Compound	Symmetry	Method	Electron band mass [mₑ]
C₅H₅AgN₂O₂	#14	r2SCAN+rVV10	3.40
In(OH)3	R-3	DFT (r2SCAN)	0.37
Ca2MgWO6	C2/m	DFT (r2SCAN)	1.80
Ge₂O₃	#14	BLYP	0.95